DFT results

formula; symmetry; method; result
HfO₂ (210) [Pca2₁]/orthorhombic Zn₂PN₃ (100); -; r2SCAN+rVV10; "W_sep 1.95 J m-2; shortest interatomic distance across the interface 1.94 Å; interfacial dipole -0.08 eV"
orthorhombic Sr₄Zr₃O₁₀; Pbca; r2SCAN; "C44 74.2 GPa; C55 74.9 GPa; C66 89.2 GPa"